Q: What does DFT (r2SCAN) give for TaMoN in contact with Ga$_{2}$AsSb(001)?
A: The interface energy per unit area is 0.76 J/m^2.

Q: What does DFT (r2SCAN) give for Li$_{5}$BS$_{4}$ (Pmmn)?
A: The electron effective mass is 0.64 m₀.

Q: What does r²SCAN+U give for CaNiPd$_{3}$O$_{8}$ (R-3m)?
A: The shear elastic modulus is 46.9 GPa, the Young's modulus (Y) is 119 GPa, the Poisson's ratio ν is 0.27, the calculated density is 5.20 g/cm^3, the bulk modulus (K) is 76.1 GPa and the universal elastic anisotropy (A$_{U}$) is 1.7.

Task: estimate the DFT (r2SCAN) result for Ca$_{5}$Pd$_{6}$Sn$_{6}$ (Im-3m).
Answer: R at λ = 450 nm 38 %, R at λ = 550 nm 52 %, R at λ = 633 nm 54 % and R at λ = 650 nm 52 %

Task: estimate the r²SCAN+rVV10 and r²SCAN result for BiIn$_{3}$S$_{4}$ (Cc).
Answer: elastic stiffness constant C$_{44}$ 11.4 GPa, elastic stiffness constant C$_{55}$ 17.8 GPa, elastic stiffness constant C$_{66}$ 18.1 GPa, elastic stiffness constant C$_{15}$ 0.8 GPa, elastic stiffness constant C$_{25}$ -5.5 GPa and elastic stiffness constant C$_{35}$ -8.2 GPa

Q: What does DFT (r2SCAN) give for glassy Ti$_{0.53}$Ta$_{0.47}$O$_{x}$ (remark: a learned potential made the glass)?
A: The ε$_{s}$ is 21.9.

Task: estimate the TASK result for FeAg2CuO4 (P2/m).
Answer: magnetic moment 0.55 μB/atom

Task: estimate the DFT (r2SCAN) result for La$_{4}$O$_{4}$Se$_{2}$S (Amm2) (at 600 K).
Answer: a-axis lattice thermal conductivity 2.3 W m-1 K-1, κ$_{L}$,b 2.8 W m-1 K-1 and κ$_{L}$ along c 1.1 W m-1 K-1